| Crystal | Functional | Unit cell volume (80 atoms) [Å³] |
|---|---|---|
| C-type scandium(III) oxide | rigid-ion Morse (force field) | 963.1 |